DFT results

1. TiY4Si2O9F6 in Cmcm, No. 63: r2SCAN meta-GGA C11 275 GPa, C12 70.7 GPa, C13 76.6 GPa, C22 238 GPa, C23 81.7 GPa, C33 270 GPa
2. Ti4ZrPb5O15 in Cmm2, No. 35: r2SCAN meta-GGA C44 50.9 GPa, C55 50.6 GPa, C66 66.2 GPa
3. Sc5RuGa4 in P4/mmm: r2SCAN meta-GGA C11 145 GPa, C12 67.6 GPa, C13 84.2 GPa, C33 100 GPa, C44 74.8 GPa, C66 77.0 GPa
4. Zn4AgSr2Si3 in P-4m2, No. 115: r2SCAN meta-GGA C11 123 GPa, C12 31.2 GPa, C13 51.1 GPa, C33 126 GPa, C44 40.6 GPa, C66 36.3 GPa